Computed values

tetragonal Mo2IrCo in P4/mmm by v2-sregTM -> electronic density of states near the Fermi level (within about 0.2 eV) 0.566 states/eV per atom, average vF 5.787 10⁵ m/s
tetragonal Sc2Pd2In in P4/mbm by DFT-r2SCAN -> EFG tensor eigenvalue Vzz for Sc 2.72 ×10²¹ V/m², ηQ(Sc) 0.27, magnitude of the Sc quadrupole coupling constant 14.5 MHz, frequency of the uppermost Sc NQR line 3.07 MHz, EFG tensor eigenvalue Vzz for Pd 11.2 ×10²¹ V/m², ηQ(Pd) 0.02